formula  space group  case  functional  result  measured
Ca2 Li1 Sc1 Se4  Cmmm  -  r²SCAN  ε_∞ 5.88  -
Ba4 Pt1 S3  P4/mmm  -  r²SCAN  ε_∞ 5.60; wavenumber of the softest optical phonon 35 cm^-1; ω_max(Γ) with LO–TO splitting 243 cm^-1; greatest of the three principal refractive indices 2.41; mean Born dynamical charge on Pt -2.25 e  -
ZnS2  P-421m  -  r2SCAN+rVV10  total magnetic moment per atom 0.00 μB per atom  -
HfNI (hafnium nitride iodide)  R-3m  -  MACE-MPA-0+D3(BJ) (machine-learned potential)  lowest zone-centre optic mode frequency (negative when imaginary) 58.68 cm^-1  -
Ca2 O6 Sr1 W1  P-1  -  r²SCAN  ρ 5.10 g cm⁻³; decomposition energy ΔE_d (compound minus competing phases) 42 meV atom⁻¹; atomization energy per atom 6.12 eV/atom  -
H-phase Ti₂AlC  -  under biaxial strain of +1.5% in the (0001) plane  GGA-PBEsol  bulk resistivity at room temperature 11.8 μΩ cm  unstrained Ti2AlC (P63/mmc): resistivity 23 μΩ cm (300 K)
NaCl-type sodium bromide  -  external pressure of 6 GPa  rSCAN  direction-averaged hole mass m_h (harmonic mean) 0.845 m₀  -
CoFeF6  P2/m  element: Co  r2SCAN+U (U by linear response)  electronic band gap from r²SCAN with its own on-site U and no intersite V 3.51 eV  -